Simulation summary

Formula; Symmetry; Method; Resistivity due to electron-phonon scattering at 300 K [μΩ·cm]; Electron mean free path due to electron-phonon scattering at 300 K [nm]
PtCo7; P-6m2, hexagonal; phonons alone in PBEsol, with the spins held in order, at 300 K; 4.11; 43.9